r²SCAN+rVV10 predicts that Si0.77La0.23O1.885 glass (remark: a learned potential made the glass) has a minimum thermal conductivity at 300 K (Cahill-Pohl model) of 0.88 W m⁻¹ K⁻¹, a high-temperature k_min from the Cahill model of 0.98 W m⁻¹ K⁻¹, a longitudinal sound velocity vl of 4.90 km/s and a shear wave speed of 2.75 km/s.